{"compound": "GaNiTe2", "space_group": "I-42d, no. 122", "method": "r2SCAN+rVV10", "Ni 3d projected DOS at the Fermi level (states/eV per Ni atom)": 1.18, "Ga 4s projected DOS at the Fermi level (states/eV per Ga atom)": 0.031, "Ga 4p projected DOS at the Fermi level (states/eV per Ga atom)": 0.12, "Te 5s projected DOS at the Fermi level (states/eV per Te atom)": 0.026, "Te 5p projected DOS at the Fermi level (states/eV per Te atom)": 0.35}
{"compound": "Zn2RuMn", "space_group": "I4/mmm, no. 139", "method": "r²SCAN", "Mn 3d projected DOS at the Fermi level (states/eV per Mn atom)": 0.29, "Ru 4d projected DOS at the Fermi level (states/eV per Ru atom)": 0.55, "Zn 3d projected DOS at the Fermi level (states/eV per Zn atom)": 0.007}
{"compound": "InCe2Ge2", "space_group": "P4/mbm, no. 127", "method": "r²SCAN", "Ce 5d projected DOS at the Fermi level (states/eV per Ce atom)": 0.47, "Ce 4f projected DOS at the Fermi level (states/eV per Ce atom)": 0.55, "In 5s projected DOS at the Fermi level (states/eV per In atom)": 0.16, "In 5p projected DOS at the Fermi level (states/eV per In atom)": 0.15, "Ge 4s projected DOS at the Fermi level (states/eV per Ge atom)": 0.039, "Ge 4p projected DOS at the Fermi level (states/eV per Ge atom)": 0.15}
{"compound": "V7SrO12", "space_group": "C2/m, no. 12", "method": "r2SCAN+U", "Sr 4d projected DOS at the Fermi level (states/eV per Sr atom)": 0.014, "V 3d projected DOS at the Fermi level (states/eV per V atom)": 0.37, "O 2p projected DOS at the Fermi level (states/eV per O atom)": 0.062}
{"compound": "Ir2Y3Ge3", "space_group": "Cmcm, no. 63", "method": "r²SCAN", "Y 4d projected DOS at the Fermi level (states/eV per Y atom)": 0.38, "Ir 5d projected DOS at the Fermi level (states/eV per Ir atom)": 0.42, "Ge 4s projected DOS at the Fermi level (states/eV per Ge atom)": 0.015, "Ge 4p projected DOS at the Fermi level (states/eV per Ge atom)": 0.27}
{"compound": "Pd15Fe4Cr", "space_group": "P4/mmm, no. 123", "method": "r²SCAN", "Cr 3d projected DOS at the Fermi level (states/eV per Cr atom)": 1.27, "Fe 3d projected DOS at the Fermi level (states/eV per Fe atom)": 0.41, "Pd 4d projected DOS at the Fermi level (states/eV per Pd atom)": 0.54}
{"compound": "Au9Cu2Ba", "space_group": "I41/amd, no. 141", "method": "r²SCAN", "Ba 5d projected DOS at the Fermi level (states/eV per Ba atom)": 0.36, "Cu 3d projected DOS at the Fermi level (states/eV per Cu atom)": 0.086, "Au 5d projected DOS at the Fermi level (states/eV per Au atom)": 0.080}
{"compound": "La5Pd2As", "space_group": "I4/mcm", "method": "r²SCAN", "La 5d projected DOS at the Fermi level (states/eV per La atom)": 1.23, "La 4f projected DOS at the Fermi level (states/eV per La atom)": 0.13, "Pd 4d projected DOS at the Fermi level (states/eV per Pd atom)": 0.22, "As 4s projected DOS at the Fermi level (states/eV per As atom)": 0.031, "As 4p projected DOS at the Fermi level (states/eV per As atom)": 0.15}
{"compound": "SrLaAu3", "space_group": "Cmcm", "method": "r²SCAN", "Sr 4d projected DOS at the Fermi level (states/eV per Sr atom)": 0.42, "La 5d projected DOS at the Fermi level (states/eV per La atom)": 0.99, "La 4f projected DOS at the Fermi level (states/eV per La atom)": 0.092, "Au 5d projected DOS at the Fermi level (states/eV per Au atom)": 0.047}
{"compound": "Co8VZr3", "space_group": "R3m, no. 160", "method": "r²SCAN", "Zr 4d projected DOS at the Fermi level (states/eV per Zr atom)": 0.66, "V 3d projected DOS at the Fermi level (states/eV per V atom)": 1.00, "Co 3d projected DOS at the Fermi level (states/eV per Co atom)": 0.86}
{"compound": "PdIrSr6Ba2", "space_group": "Fm-3m, no. 225", "method": "r²SCAN", "Ba 5d projected DOS at the Fermi level (states/eV per Ba atom)": 0.80, "Sr 4d projected DOS at the Fermi level (states/eV per Sr atom)": 0.50, "Ir 5d projected DOS at the Fermi level (states/eV per Ir atom)": 0.17, "Pd 4d projected DOS at the Fermi level (states/eV per Pd atom)": 0.062}
{"compound": "AlZn2Pt", "space_group": "Pmmn, no. 59", "method": "r²SCAN", "Pt 5d projected DOS at the Fermi level (states/eV per Pt atom)": 0.16, "Zn 3d projected DOS at the Fermi level (states/eV per Zn atom)": 0.010, "Al 3p projected DOS at the Fermi level (states/eV per Al atom)": 0.36}
{"compound": "ZnIr2Ti3", "space_group": "P-3m1, no. 164", "method": "r²SCAN", "Ti 3d projected DOS at the Fermi level (states/eV per Ti atom)": 1.07, "Ir 5d projected DOS at the Fermi level (states/eV per Ir atom)": 0.50, "Zn 3d projected DOS at the Fermi level (states/eV per Zn atom)": 0.014}
{"compound": "Fe5VHf2B2", "space_group": "P4/mbm, no. 127", "method": "r²SCAN", "Hf 5d projected DOS at the Fermi level (states/eV per Hf atom)": 0.12, "V 3d projected DOS at the Fermi level (states/eV per V atom)": 0.17, "Fe 3d projected DOS at the Fermi level (states/eV per Fe atom)": 0.54, "B 2p projected DOS at the Fermi level (states/eV per B atom)": 0.073}
{"compound": "Pt5Y3Si", "space_group": "Imma, no. 74", "method": "r²SCAN", "Y 4d projected DOS at the Fermi level (states/eV per Y atom)": 0.53, "Pt 5d projected DOS at the Fermi level (states/eV per Pt atom)": 0.21, "Si 3p projected DOS at the Fermi level (states/eV per Si atom)": 0.38}
{"compound": "CuPbAg2Br6", "space_group": "P1, no. 1", "method": "r2SCAN+U+rVV10", "Ag 4d projected DOS at the Fermi level (states/eV per Ag atom)": 0.32, "Pb 6s projected DOS at the Fermi level (states/eV per Pb atom)": 0.024, "Pb 6p projected DOS at the Fermi level (states/eV per Pb atom)": 0.043, "Cu 3d projected DOS at the Fermi level (states/eV per Cu atom)": 0.69, "Br 4p projected DOS at the Fermi level (states/eV per Br atom)": 0.30}